Computed values

[DFT-LDA] ScSnTe (P4/nmm), under an applied pressure of 1 GPa: lowest ω_opt(Γ) (< 0 if imaginary) = 41.54 cm^-1
[r²SCAN+U] Ba3Cr2WO9 (P63/mmc): E above hull = 0.0 meV/atom, density ρ = 7.07 g cm⁻³
[r²SCAN+U] CuSn(PO4)2 (P21/m): atomic volume = 11.9 Å³ per atom
[r²SCAN] CoNi2PtN (P4/mmm): logarithmic volume derivative of the magnetic moment = 0.58, bulk modulus = 237 GPa
[r²SCAN] ScTiAs (I4/mmm): magnetic moment = 0.00 Bohr magnetons per atom
[MS1] MoPt5 (P4/mmm), at the lattice parameters of CrPt5: density of states N(E) averaged over approximately E_F ± 0.2 eV = 1.075 states/eV per atom
[r²SCAN+rVV10] Rb2InHCl6 (Cm): electron DOS effective mass = 0.62 mₑ, effective density of states in the conduction band at 300 K = 1.2e+19 cm^-3, E_CB2 − E_CB1 = 2.45 eV, hole effective mass = 4.2 mₑ, density of states effective mass of holes = 9.3 mₑ, 300 K effective density of valence-band states N_V = 7.1e+20 cm^-3
[r²SCAN] ordered Cs0.5Rb0.5LiSnS2 (Cm): heat of formation = -1.12 eV/atom
[r²SCAN] SrHfGeO5 (C2/c), T = 600 K: cubic force at classical thermal amplitudes (% of harmonic) = 22, percentage contribution of four-phonon processes to the scattering of heat-carrying phonons = 24, coherence contribution to lattice thermal conductivity in percent = 37
[r²SCAN] Ca3IrIn3Ge2 (P31m), Si_Ge, sublattice concentration 1/6: density of states N(E) averaged over approximately E_F ± 0.4 eV = 0.491 states/eV per atom
[r²SCAN] Y8PdAg2 (C2/m): asymptotic Curie temperature = 98 K
[r²SCAN+rVV10 with HSE06 band edges] BaCaZnP2 (Cmc21), K on Ba's site: (0/−1) acceptor level above the valence band = 0.03 eV, (0/−1) acceptor level below the conduction band = 1.17 eV
[r²SCAN] TaW8Mo3 (C2/m): elastic modulus c44 = 167 GPa, elastic modulus c55 = 130 GPa, elastic modulus c66 = 132 GPa, elastic modulus c15 = -0.1 GPa, elastic modulus c25 = 0.3 GPa, elastic modulus c35 = -1.1 GPa
[HISS] Rb2CaZn2Se4 (C2/m), (010) surface, 4.1 Å film (remark: doubtful: it includes the strain energy of another functional's geometry): γ_surf = 0.31 J m-2
[AM05] K2LuInO4 (P2/m): calculated lowest direct bandgap = 2.438 eV
[PBEsol+DMFT at 600 K with a fixed double counting, paramagnetic] Mn24Al5 (I-43m): energy gap from paramagnetic DMFT = 0.0 eV, DMFT local moment μ_loc (instantaneous) = 3.064 μ_B, local magnetic moment at long times in dynamical mean-field theory = 2.52 μ_B
[GGA-PBEsol] CuAgCdSiSe2Te2 (Aem2): atomic volume = 26.1 Å³ per atom
[HSE] Li3Ni2OsO6 (C2/m): highest Ni on-site moment magnitude within atom-centered spheres = 1.67 μ_B, highest Os on-site moment magnitude within atom-centered spheres = 1.49 μ_B
[r²SCAN with spin–orbit coupling] Ge3SeS2 (P21/m) (remark: The undoped crystal's own electrons and holes change the coefficient by 10 μV/K or more up to 10¹⁸ per cm³ at 600 K and up to 10¹⁹ at 900 K, and the second set's often at heavier doping and lower temperature too. Those values, of which some even have their sign reversed, hang on the gap, and on giving electrons and holes the same relaxation time. r2SCAN usually makes a gap too narrow. HSE06 gives these bands a gap of 0.88 eV): S_undoped(300 K) with DOS scattering = -917 μV/K, S_undoped(600 K) with DOS scattering = -439 μV/K, S_undoped(900 K) with DOS scattering = -254 μV/K
[r²SCAN+rVV10] C14H12O2 (P-1): effective mass of electrons at an angle of 32° to [1−11] = 2.2 mₑ, effective mass of electrons at an angle of 23° to [11−1] = 5.4 mₑ, effective mass of electrons at an angle of 3° to [1−1−1] = 15 mₑ
[r²SCAN] MnNiAu (Imm2): magnetic moment = 0.00 Bohr magnetons per atom
[r²SCAN+U] Fr2UF8 (I4/mmm): first-neighbor distance r(U–F) = 2.12 Å, first-neighbor distance r(Fr–F) = 3.13 Å
[r²SCAN+rVV10] Bi(0001) on Sc-ended ScB2(0001) (aluminium diboride structure): interface separation energy = 1.30 J m-2, wetting angle = 0 degrees, metal–substrate distance = 2.54 Å
[r²SCAN+rVV10] Ba6SeS5 (C2/m): electron DOS effective mass = 1.1 mₑ, effective density of states in the conduction band at 300 K = 2.8e+19 cm^-3, E_CB2 − E_CB1 = 0.54 eV, hole effective mass = 0.91 mₑ, density of states effective mass of holes = 2.7 mₑ, 300 K effective density of valence-band states N_V = 1.1e+20 cm^-3